Calculated properties

KCuSe in No. 194, element: Cu by r2SCAN, harmonic → frequency of the lowest-lying optic mode at the Brillouin-zone centre (r²SCAN, imaginary taken as negative) 51 cm⁻¹, max. phonon frequency at q = 0 (r2SCAN, without NAC) 189 cm⁻¹, lowest cell-doubling phonon frequency (r2SCAN, negative if imaginary) 34 cm⁻¹, frequency of the leading phonon instability in r²SCAN (negative, 0 if no mode is unstable) 0 cm⁻¹, max. phonon freq. (r2SCAN) 219 cm⁻¹, average phonon frequency (r2SCAN) 126 cm⁻¹
K₂LiGaF₆ in No. 225 by HSE06 → theoretical smallest direct band-gap energy E_g,dir 9.03 eV
LiO₂ in No. 12 by evGW0 → theoretical E_gap 2.43 eV
ZnAlSbTe in No. 8 by r2SCAN → net magnetic moment μ 0.00 μ_B/atom
B2 CoAl, under uniaxial strain of +2% in the [001] direction by r2SCAN → ρλ product along [001] 15.88 10⁻¹⁶ Ω m², strain energy 3.751 meV atom⁻¹, tension-positive uniaxial stress 4.709 GPa
BaAlF₅ in No. 4 by r2SCAN → net magnetic moment μ 0.00 μ_B/atom
Lu2Ir2Al in Immm by PBEsol → theoretical E_gap 0.00 eV
BaGa₂SiTe₆ in No. 15 by HSE06 → theoretical E_gap 0.77 eV
ordered Sc₀.₅In₀.₅N in No. 156, (0001) plane strained biaxially by -2% by PBEsol → bulk modulus 154 GPa
zinc-blende GaSb in F-43m, +1.5% uniaxial strain along [111] by PBEsol → cell volume per atom 28.8 A^3/atom
Li₂CuPb in No. 216 by r2SCAN (remark: without LO-TO splitting) → highest phonon wavenumber at q = 0 (without LO–TO splitting) 354 cm⁻¹
MoAsF in No. 160 by PBE+D3(BJ) → cell volume per atom 16.0 A^3/atom
Pd2CuAl3 in P-3m1 by r2SCAN → cell volume per atom 13.8 A^3/atom
Pd2O3F2 in C2/m, temperature: 300 by r2SCAN → Λ_50 at 300 K (phonon BTE, r2SCAN) 55.7 nm
CaMn₂P₂ in No. 164 by HSE06 → theoretical E_gap 0.82 eV
hexagonal close-packed Zn, +2.4% (0001) biaxial strain, out-of-plane dimension fixed by PBEsol → electrical resistivity at 300 K 7.7 μΩ-cm [experiment: unstrained Zn (P63/mmc): resistivity = 5.75 μΩ cm (273 K, trace Fe)]